La2AlSn8 [P4/mmm]
functional: r²SCAN
n(Sn 5s) per atom summed over filled states: 1.5
Sn 5s-band center vs. EF (occupied states): -6.90 eV
n(Sn 5p) per atom summed over filled states: 2.4
Sn 5p-band center vs. EF (occupied states): -2.81 eV